{"formula": "KMg4Mn6O15", "sg": "Im-3m", "xc": "hybrid DFT (HSE06)", "computed band gap [eV]": 0.00}
{"formula": "CaCl9Mn2Tl3", "sg": "P-3m1", "xc": "r2SCAN+U+rVV10", "Néel temperature T_N [K]": 35, "mean-field critical temperature [K]": 79, "Curie–Weiss temperature [K]": -88, "energy span of the magnon dispersion [meV]": 7.9, "fastest spin-wave speed [km s⁻¹]": 3.5, "magnon velocity (minimum) [km s⁻¹]": 1.3}
{"formula": "monoclinic Ga2O3", "case": "complex of a lithium dopant on a gallium site and a lithium dopant on a gallium site", "xc": "hybrid DFT (HSE06)", "complex binding energy ((Li_Ga-Li_Ga)^× from Li_Ga^× + Li_Ga^×, positive = bound) [eV]": 1.99, "complex binding energy ((Li_Ga-Li_Ga)′ from Li_Ga′ + Li_Ga^×, positive = bound) [eV]": 1.27, "complex binding energy ((Li_Ga-Li_Ga)′′′ from Li_Ga′′ + Li_Ga′, positive = bound) [eV]": -0.14}
{"formula": "LuNbO8Si2", "sg": "I-4", "xc": "vdW-DF-C09", "remark": "doubtful: it includes the strain energy of another functional's geometry", "formation enthalpy [eV atom⁻¹]": -3.09}
{"formula": "Nb14PdW", "sg": "Cmmm", "xc": "DFT (r2SCAN)", "energy width ΔE of the hyperbolic window [eV]": 0.00, "average interband dielectric loss factor ε″ over the 800–2500 nm band": 56}
{"formula": "LaLi6Sc", "sg": "P4/mmm", "xc": "DFT (r2SCAN)", "formation enthalpy [eV atom⁻¹]": 0.22}
{"formula": "AgMoO6P", "sg": "P2_1/c", "case": "nitrogen dopant on an oxygen site", "xc": "the study of a defect (r2SCAN, against HSE06's band edges)", "ΔH_f of the defect at E_F = E_VBM + E_g/2 in its most favorable growth limit [eV]": 3.37}
{"formula": "MoAu3Te4", "sg": "P-43m", "xc": "PBEsol+DMFT", "largest lasting magnetic moment of any d shell in the paramagnetic regime [Bohr magnetons]": 0.613, "largest instantaneous d-shell magnetic moment [Bohr magnetons]": 1.925, "ratio of the quasiparticle effective mass to the band mass": 1.208}
{"formula": "Ca4AgAuN2", "sg": "Amm2", "case": "1 + 1 superlattice", "xc": "DFT (r2SCAN)", "atomic volume [A^3/atom]": 20.0}
{"formula": "MnN3Sr2", "sg": "P-1", "xc": "DFT (r2SCAN)", "ΔE_hull [meV per atom]": 0.0, "cohesive energy (E_coh) [eV atom⁻¹]": 4.45, "D_calc [g/cm³]": 4.88}
{"formula": "Ti4Al2CO", "sg": "P-3m1", "xc": "r2SCAN with the coupling to phonons", "Sommerfeld coefficient γ (r2SCAN, SOC-corrected where applicable) [mJ/(mol K²)]": 9.96}
{"formula": "Ba3O9Ru2", "sg": "R-3c", "case": "300 K", "xc": "DFT (r2SCAN)", "κ_ph ∥ a [W/(m K)]": 1.9, "lattice thermal conductivity along the b axis [W/(m K)]": 1.9, "κ_L along c [W/(m K)]": 1.8}
{"formula": "IKO6Pt", "sg": "P312", "case": "under biaxial strain of -0.75% in the (11-20) plane", "xc": "r2SCAN0", "computed direct gap E_g,dir [eV]": 4.946}
{"formula": "Bi2Ca4O", "sg": "I4/mmm", "case": "bismuth vacancy", "xc": "r2SCAN+rVV10 with HSE06 band edges", "no. of unpaired e⁻ (charge +2)": 1, "no. of unpaired e⁻ (charge +1)": 0.00, "no. of unpaired e⁻ (charge 0)": 1}
{"formula": "MnIn2SnO6", "sg": "R-3", "xc": "r2SCAN+U", "Mn-projected spin moment magnitude from a calculation with spin-orbit coupling [Bohr magnetons]": 4.29}
{"formula": "HfO8Ti3", "sg": "Immm", "case": "under uniaxial strain of +1.6% in the [100] direction, other dimensions fixed", "xc": "DFT (PBEsol)", "average electron effective mass [m0]": 1.01}
{"formula": "In2Se2S", "sg": "I41md", "case": "electrons", "xc": "HSE06 + SOC", "peak thermoelectric power factor per relaxation time at room temperature [×10¹⁰ W/(m K² s)]": 2.0, "peak thermoelectric power factor per relaxation time at 600 K [×10¹⁰ W/(m K² s)]": 5.3, "peak thermoelectric power factor per relaxation time at 900 K [×10¹⁰ W/(m K² s)]": 9.3}
{"formula": "V5Te4", "sg": "C2/m", "xc": "DFT (r2SCAN)", "cohesive energy (E_coh) [eV atom⁻¹]": 4.14, "D_calc [g/cm³]": 6.29, "ΔH_f (incl. SOC) [eV atom⁻¹]": -0.529}
{"formula": "F4LiY", "sg": "P4/mmm", "xc": "DFT (LDA)", "lowest optical phonon frequency at Γ (imaginary shown as negative) [cm-1]": 52.07}
{"formula": "anosovite-type N5Ta3", "case": "electron transport", "xc": "r2SCAN + SOC", "peak thermoelectric power factor per relaxation time at room temperature [×10¹⁰ W/(m K² s)]": 7.4, "peak thermoelectric power factor per relaxation time at 600 K [×10¹⁰ W/(m K² s)]": 22, "peak thermoelectric power factor per relaxation time at 900 K [×10¹⁰ W/(m K² s)]": 44}
{"formula": "C3In2N6", "sg": "R-3c", "case": "nitrogen antisite on the indium site", "xc": "hybrid DFT (HSE06)", "transition level ε(2+/0) measured from the VBM [eV]": 0.35, "transition level ε(2+/0) measured down from the CBM [eV]": 3.01, "acceptor ionization energy (0/-) [eV]": 2.00, "transition level ε(0/-) measured down from the CBM [eV]": 1.37, "transition level ε(-/2-) measured from the VBM [eV]": 2.97, "transition level ε(-/2-) measured down from the CBM [eV]": 0.40}
{"formula": "AlPd5Si", "sg": "P4/mmm", "xc": "DFT (r2SCAN)", "energy below which phonons contribute half of the electrical resistivity at 77 K [meV]": 6.7}
{"formula": "P4PdSr3", "sg": "Immm", "xc": "DFT (r2SCAN)", "Sr 4d partial density of states at the Fermi level per eV per Sr atom": 0.089, "Pd 4d partial density of states at the Fermi level per eV per Pd atom": 0.26, "P 3p partial density of states at the Fermi level per eV per P atom": 0.20}
{"formula": "C8H15NO6", "sg": "P2_1", "xc": "r2SCAN+rVV10", "electron effective mass for density of states calculations [m0]": 9.5, "300 K effective density of conduction-band states N_C [cm⁻³]": 7.3e+20, "CB1–CB2 separation [eV]": 0.00, "hole effective mass m_p* [m0]": 5.0, "DOS effective mass m*_DOS (holes) [m0]": 11, "effective density of states for holes at room temperature [cm⁻³]": 8.8e+20}
{"formula": "CrNi2Se4", "sg": "P-1", "xc": "DFT (r2SCAN)", "shortest Ni–Se bond length [Å]": 2.39, "shortest Cr–Se bond length [Å]": 2.51}
{"formula": "ThN(100)/SnO(001) Schottky contact", "xc": "r2SCAN+rVV10 with HSE06 band edges", "remark": "this method failed a lab check: a barrier's change between two metals on one substrate", "n-type Schottky barrier height [eV]": -0.335, "p-type Schottky barrier height [eV]": 0.578}
{"formula": "Co2RbSe3", "sg": "Cmcm", "xc": "DFT (r2SCAN)", "remark": "without LO-TO splitting", "ω_max(Γ) [cm-1]": 309}
{"formula": "Ba2O6SeSr", "sg": "Fm-3m", "xc": "G0W0+BSE", "binding energy E_b of the lowest-energy direct exciton [eV]": 1.066, "refractive index at λ = 589 nm from the Bethe–Salpeter equation": 1.954}
{"formula": "AuScTe2", "sg": "I-42d", "xc": "PET-MAD-S 1.6+D3(BJ) (machine-learned potential)", "atomic volume [A^3/atom]": 32.5}
{"formula": "Ca3O3S4V2", "sg": "P6_3", "xc": "DFT (r2SCAN)", "width of the fully spin-polarized energy window below the VBM [eV]": 0.82, "energy separation between the spin-up and spin-down conduction band minima [eV]": 0.44}
{"formula": "AuCu2S4Sb", "sg": "I-42m", "case": "under uniaxial strain of +2% in the [001] direction, other dimensions fixed", "xc": "PET-MAD-S 1.6 (machine-learned potential)", "lowest optical phonon frequency at Γ (imaginary shown as negative) [cm-1]": -32.78}
{"formula": "Bi3Te2Se2", "sg": "C2/m", "case": "(110) surface, 4.2 Å film", "xc": "DFT (PBEsol)", "DOS within ~0.2 eV of E_F [states/eV per atom]": 0.611}